## GaSc4InN6 (C2/m)
PBEsol results
cell volume (24 atoms): 268.1 Å³

## CaTi2N3 (Immm)
TM results
cell volume V: 142.5 Å³
number of formula units Z: 2

## CsSrAsTe3 (P21/c)
r2SCAN+rVV10 results
unit cell volume: 919.7 Å³
number of formula units Z: 4

## CsRaInTe3 (Cmcm)
PBE results
unit cell volume: 1185 Å³
number of atoms in the cell: 24

## CrNbC2 (R-3m)
SevenNet-0 (machine-learned potential) results
cell volume (hexagonal axes): 120.4 Å³
number of formula units Z: 3
volume per atom: 10.03 Å³

## SrGa2 (P6/mmm)
r2SCAN results
cell volume V (3 atoms): 77.01 Å³

## CsYTe2 (P63/mmc)
r2SCAN results
unit cell volume: 318.1 Å³
number of formula units Z: 2

## ScPtAl5 (P4/mmm)
r2SCAN results
unit cell volume: 120.1 Å³
number of atoms in the cell: 7

## LiZnSi (P-6m2)
r2SCAN+rVV10 results
conventional cell volume: 135.6 Å³
number of formula units Z: 3

## TiWN (P3m1)
SevenNet-0 (machine-learned potential) results
volume of the conventional unit cell (Z = 1): 35.84 Å³
volume per atom: 11.95 Å³

## ordered Ta0.5Nb0.5Mo4 (P4/m)
CHGNet 0.3.0 (machine-learned potential) results
volume of the unit cell (10 atoms): 162.8 Å³

## CuAs3O8 (C2/m)
PBEsol results
unit cell volume: 303.8 Å³
number of formula units Z: 2
volume per atom: 12.66 Å³

## RuPtCuAl6 (P4mm)
r2SCAN results
volume of the unit cell (9 atoms): 151.3 Å³

## B1 ZrN
CHGNet 0.3.0 (machine-learned potential) results
conventional cell volume: 98.28 Å³
number of atoms in the cell: 8

## HfTa2C3 (P-3m1)
HSE06 results
unit cell volume: 161.7 Å³
number of formula units Z: 2

## A-type La2O3
LAK results
volume of the conventional unit cell: 84.90 Å³
number of atoms in the cell: 5